Computed values

compound & symmetry & method & remark & result \\
\hline
V$_6$CuPd & No. 200 & BEEF-vdW & - & conventional cell volume 108.7 Å³; number of atoms in the cell 8 \\
W2PtAl3 & R-3m & EAM (force field) & doubtful: it relaxed to a cell whose proportions differ from the given one's by over 8% & unit-cell volume (hexagonal axes) 287.3 Å³; number of atoms in the cell 18; volume per atom 15.96 Å³ \\
Ag$_2$NiSn & No. 6 & DFT-LDA & - & unit cell volume 127.4 Å³; number of formula units Z 2 \\
SrZnSi & P63/mmc & SCAN & - & unit cell volume (Z = 2) 141.9 Å³ \\
Ta$_3$B$_4$ & No. 71 & r2SCAN meta-GGA & - & volume of the conventional unit cell (14 atoms) 144.2 Å³ \\
CaZnSi & No. 194 & SevenNet-0 (machine-learned potential) & - & unit cell volume (Z = 2) 128.5 Å³; volume per atom 21.42 Å³ \\
MoSeTe & No. 160 & PBE+D3(BJ) & - & volume of the conventional unit cell (hexagonal axes) 196.0 Å³; number of atoms in the cell 9 \\
Nb$_2$CN & No. 44 & SevenNet-0 (machine-learned potential) & - & cell volume 92.17 Å³; number of formula units Z 2; volume per atom 11.52 Å³ \\
YMgSi & P-62m & r2SCAN meta-GGA & - & cell volume (Z = 3) 194.5 Å³; volume per atom 21.61 Å³ \\
3C-SiC & No. 216 & WC & - & cell volume 82.52 Å³; number of atoms in the cell 8 \\
Mg$_2$La$_4$HgSn & No. 47 & r2SCAN+D3(BJ) & - & unit cell volume (Z = 1) 240.5 Å³ \\
Sb2Te2Se & Immm & r2SCAN meta-GGA & - & unit cell volume 317.5 Å³; number of atoms in the cell 10 \\
BaZr$_2$S$_3$ & No. 164 & r2SCAN+rVV10 & - & unit cell volume 127.6 Å³; number of atoms in the cell 6 \\
CsGdS$_2$ & No. 166 & r2SCAN meta-GGA & - & unit cell volume (hexagonal axes) 358.3 Å³; number of formula units Z 3 \\
Ge$_2$Sb$_2$Te$_5$ & No. 8 & MACE-MPA-0 (machine-learned potential) & - & unit cell volume (18 atoms) 584.5 Å³ \\
Sn$_3$PtS$_4$Se$_2$Te$_2$ & No. 1 & PET-OMat-S+D3(BJ) (machine-learned potential) & - & unit cell volume 286.8 Å³; number of formula units Z 1 \\
LaGa$_2$ & No. 191 & r2SCAN meta-GGA & - & volume of the unit cell 71.76 Å³; number of formula units Z 1 \\
LiPuBr$_4$ & No. 10 & r2SCAN+rVV10 & - & cell volume 182.1 Å³; number of atoms in the cell 6 \\
Ag5AuIn2 & C222 & PET-OMat-S (machine-learned potential) & - & unit cell volume 304.2 Å³; number of atoms in the cell 16; volume per atom 19.02 Å³ \\
Hf$_2$Mn$_3$Ga & No. 166 & r2SCAN meta-GGA & - & volume of the unit cell (hexagonal axes, Z = 3) 257.5 Å³ \\
Ti$_2$NbRu$_3$ & No. 123 & PET-OMAD-S (machine-learned potential) & - & unit cell volume (Z = 1) 87.29 Å³ \\
RbLiZnO2 & P3m1 & LAK & - & volume of the unit cell 69.20 Å³; number of formula units Z 1 \\
SnGe & Pm & GFN1-xTB (tight binding) & - & unit cell volume 339.3 Å³; number of formula units Z 6; volume per atom 28.27 Å³ \\
RhTaO$_4$ & No. 65 & HSE06 hybrid DFT & - & conventional cell volume (Z = 2) 132.7 Å³ \\
Ba$_3$TaBi$_2$As$_3$ & No. 193 & r2SCAN meta-GGA & - & conventional cell volume (Z = 2) 595.6 Å³ \\
BaCa4Zn & P4/mmm & r2SCAN+SOC & - & volume of the conventional unit cell 236.8 Å³; number of atoms in the cell 6 \\
Zn$_2$SnGeO$_6$ & No. 146 & GGA-PBE & - & unit cell volume (hexagonal axes) 330.6 Å³; number of formula units Z 3; volume per atom 11.02 Å³ \\
Ta$_3$Mo & No. 225 & GGA-PBEsol & - & volume of the unit cell (16 atoms) 271.6 Å³ \\
Al3Ge & Pm-3m & r2SCAN meta-GGA & - & unit-cell volume 66.08 Å³; number of atoms in the cell 4 \\
Sn$_5$Si$_2$C & No. 35 & GGA-PBEsol & - & volume of the conventional unit cell 401.3 Å³; number of atoms in the cell 16 \\
Gd$_2$Ni$_8$GaGe & No. 71 & GGA-PBEsol & - & conventional cell volume (Z = 2) 327.5 Å³; volume per atom 13.65 Å³ \\
Al$_2$PAs & No. 156 & MACE-MPA-0+D3(BJ) (machine-learned potential) & - & conventional cell volume (12 atoms) 256.8 Å³; volume per atom 21.40 Å³ \\